DFT results

GaSnF5 in C2/c, No. 15 by DFT-r2SCAN → cell volume V (Z = 4) 391.7 Å³
Zn4SnSi3P8 in C2, No. 5 by DFT-r2SCAN → cell volume V (32 atoms) 632.3 Å³
cubic aluminium nitride in F-43m, No. 216 by DFT-PBE → cell volume V 85.17 Å³, number of atoms in the cell 8
WTi3O8 in Immm by MACE-MPA-0 (machine-learned potential) → cell volume V 267.4 Å³, number of formula units Z 2, volume per atom 11.14 Å³
indium orthotantalate (InTaO4) in F-43m, No. 216 by OFR2 → cell volume V (Z = 4) 707.3 Å³
Cs2RbInF6 in R-3, No. 148 by DFT-r2SCAN → cell volume V (hexagonal axes) 633.9 Å³, number of formula units Z 3
MnCoAl in I4mm by DFT-r2SCAN (remark: doubtful: it relaxed to a cell whose proportions differ from the given one's by over 8%) → cell volume V 77.25 Å³, number of formula units Z 2
orthorhombic magnesium silicon nitride in Pna2_1, No. 33 by MACE-MPA-0+D3(BJ) (machine-learned potential) → cell volume V 169.3 Å³, number of atoms in the cell 16
YIn5As6 in Cm by DFT-r2SCAN → cell volume V 706.6 Å³, number of atoms in the cell 24
AlGaAs2 in Cm, No. 8 by PET-MAD-S 1.6 (machine-learned potential) → cell volume V 548.7 Å³, number of formula units Z 6
LaCu2In3 in P6/mmm by DFT-HSE06 → cell volume V 129.9 Å³, number of formula units Z 1
MgCr2TaO6 in R3, No. 146 by DFT-r2SCAN (remark: doubtful: the run may have ended in a false, metastable or unconverged electronic or spin state) → cell volume V (hexagonal axes) 309.1 Å³, number of formula units Z 3